DFT results

| Crystal | Symmetry | Method | Result |
|---|---|---|---|
| LiBiCu2O4 (lithium bismuth copper oxide) | P4/nmm | r²SCAN shifted to the HSE06 gap | onset of direct absorption at 1 per μm 3.06 eV; calculated onset above band gap 0.17 eV; onset of direct absorption at 10 per μm 3.11 eV; direct absorption at 589 nm 0.00 per μm; efficiency of an ideal solar cell 0.5 μm thick by direct absorption 3.6 % |
| HfNb2Si6 (hafnium niobium silicide) | C222 | HSEsol | density of states within about 0.2 eV of the Fermi level 0.181 states/eV per atom |
| Sr2AuO3 | C2/m | r²SCAN+rVV10 | volume 15.9 Å³ per atom |
| SnRb2BrCl5 | I4mm | r²SCAN+rVV10 | field gradient Vzz (Br) 34.9 ×10²¹ V/m²; field gradient's asymmetry (Br) 0.00; quadrupole coupling size (Br) 260 MHz; highest NQR line (Br) 130 MHz |